Compound & Space group & Case & Method & Frequency of the lowest Γ-point optical mode (negative values denote imaginary frequencies) [1/cm] & Orientation-averaged phonon thermal conductivity at room temperature [W/(m K)] & 300 K lattice thermal conductivity (LTC) transverse to the c axis [W/(m K)] & c-axis phonon thermal conductivity κ$_{ph}$ at room temperature [W/(m K)] & Average κ$_{L}$ at room temperature (isotopically pure) [W/(m K)] \\
\hline
tetragonal KLiTe & P4/nmm & at 2 GPa & DFT (PBEsol) & 69.55 & 3.795 & 4.591 & 2.203 & 4.010 \\